Computed values

Q: What does PBE give for cubic Zn$_{16}$CuCo$_6$Zr$_6$ in Fm$\bar{3}$m?
A: The volume of the unit cell (116 atoms) is 1738 Å³ and the volume per atom is 14.98 Å³.

Q: What does r²SCAN+rVV10 give for tetragonal VCsSe$_2$ in I$\bar{4}$2d?
A: The volume of the unit cell is 520.5 Å³ and the number of atoms in the cell is 16.

Q: What does r2SCAN give for trigonal In$_6$PN$_5$ in P31m?
A: The volume of the unit cell (12 atoms) is 203.7 Å³ and the volume per atom is 16.97 Å³.

Task: estimate the PBEsol result for HfTiFe3Sb2 in R3m.
Answer: volume of the unit cell (hexagonal axes) 318.5 Å³, number of atoms in the cell 21 and volume per atom 15.17 Å³